Q: What does r²SCAN give for La2BiCuS5 [#62]?
A: The high-frequency relative permittivity is 9.23, the ionic contribution to the dielectric constant is 18.6, the optical refractive index is 3.04, the Δn is 0.127, the sub-gap reflectivity R is 0.255 and the electronic contribution to the polarizability is 36.0 Å³ per formula unit.

Q: What does HSE give for Sm2OS2 [#14]?
A: The high-frequency relative permittivity is 5.58, the optical refractive index is 2.36, the Δn is 0.083, the sub-gap reflectivity R is 0.164 and the electronic contribution to the polarizability is 14.9 Å³ per formula unit.

Q: What does HSE give for SnGeSi2 [I-42d]?
A: The high-frequency relative permittivity is 13.4, the optical refractive index is 3.66, the Δn is 0.016, the sub-gap reflectivity R is 0.326 and the electronic contribution to the polarizability is 18.5 Å³ per formula unit.

Task: estimate the r²SCAN and r²SCAN+rVV10 result for KZnSb [#194].
Answer: high-frequency relative permittivity 9.40, ionic contribution to the dielectric constant 2.99, optical refractive index 3.07, Δn 1.265, sub-gap reflectivity R 0.258 and electronic contribution to the polarizability 16.0 Å³ per formula unit